Calculated properties

Crystal	Symmetry	System	Functional	Remark	Result
LaRhH2	P4/mmm	-	r2SCAN	-	permittivity at 633 nm (ε1) -1.7; permittivity at 633 nm (ε2) 12
Sc3GeN	Cmcm	-	r2SCAN	-	interband ε2 (0.5 eV) 18; interband ε2 (0.75 eV) 17; interband ε2 (1 eV) 14; interband ε2 (1.25 eV) 11; interband ε2 (1.5 eV) 9.7; interband ε2 (2 eV) 13
K6MnS4	P6_3mc	at 300 K	r2SCAN+rVV10	-	lattice thermal conductivity within one 100 nm grain (a) 1.0 W/(m K); lattice thermal conductivity within one 100 nm grain (b) 1.0 W/(m K); lattice thermal conductivity within one 100 nm grain (c) 1.1 W/(m K)
CuCrO4	Cmcm	-	r2SCAN	-	shear modulus 41 GPa; Young's modulus 106 GPa
La2S2Te	I4/mmm	-	RPA@r2SCAN	-	formation energy -2.0 eV/atom
Sc2CrMoN5	P2/m	-	r2SCAN	the magnetic order is undecided	magnetic moment 0.0 μB/atom
Ba3Sr6Ca2	C2/m	-	r2SCAN	-	mean Bader charge (Ba) 0.12 e; mean Bader charge (Sr) 0.14 e; mean Bader charge (Ca) -0.61 e
paradamite (Zn2(AsO4)(OH))	-	-	r2SCAN + spin-orbit coupling	-	valence spin splitting 0.00 meV; valence spin splitting coefficient α 0.00 eV Å; conduction spin splitting 0.00 meV; conduction spin splitting coefficient α 0.00 eV Å